DFT results

1. Cu3Mn in I4/mmm: PBEsol current-weighted MFP at room temperature 34 nm, spin polarisation of the current towards the majority spin 77 %
2. IrFe15 in Pm-3m: PBEsol current-weighted MFP at room temperature 8.0 nm, spin polarisation of the current towards the majority spin -15 %
3. Co4Fe3Ge2 in P-3m1: PBEsol current-weighted MFP at room temperature 15 nm, spin polarisation of the current towards the majority spin 85 %